## P4/nmm SmSF (001) deposited on Fd-3m Si (100), fit 2
r²SCAN+rVV10 results
minimum interfacial distance: 2.27 angstrom
interface dipole (ID): -0.0440 eV

## P4/mmm TiAl (110) deposited on P-3m1 SrMg2Sb2 (0001)
r²SCAN+rVV10 results
minimum interfacial distance: 2.67 angstrom
interface dipole (ID): 0.890 eV

## Pnma SrRuO3(100) on F-43m SiC(110)
r²SCAN+rVV10 results
minimum interfacial distance: 1.63 angstrom
interface dipole (ID): -0.67 eV

## P63/mmc MnAs (10-11) deposited on P-6m2 GaSe (0001)
r²SCAN+rVV10 results
minimum interfacial distance: 2.58 angstrom
interface dipole (ID): -1.30 eV

## Fm-3m Pd (100) deposited on I-42d MgSiAs2 (110)
r²SCAN+rVV10 results
minimum interfacial distance: 2.30 angstrom
interface dipole (ID): 0.771 eV

## Fm-3m PaAs(100) on P63/mmc InSe(0001)
r²SCAN+rVV10 results
minimum interfacial distance: 2.93 angstrom
interface dipole (ID): -1.32 eV

## P42/mnm IrO2(100) on P2/c Lu2WO6(001)
r²SCAN+rVV10 results
minimum interfacial distance: 1.97 angstrom

## Fm-3m Co2MnSi(110) on Fm-3m MgSe(100)
r²SCAN+rVV10 results
minimum interfacial distance: 2.62 angstrom
interface dipole (ID): 1.43 eV

## Fm-3m PbSe (100) deposited on 6H SiC (10-10)
r²SCAN+rVV10 results
minimum interfacial distance: 2.00 angstrom

## R-3m Ti5Al2C3 (0001) deposited on F-43m CdTe (110)
r²SCAN+rVV10 results
minimum interfacial distance: 2.67 angstrom
interface dipole (ID): 0.732 eV

## Fd-3m Si (111) deposited on P-3m1 HfSe2 (0001)
r²SCAN+rVV10 results
minimum interfacial distance: 2.42 angstrom

## Fd-3m NdMg2 (110) deposited on F-43m AlSb (110)
r²SCAN+rVV10 results
minimum interfacial distance: 2.71 angstrom
interface dipole (ID): -1.20 eV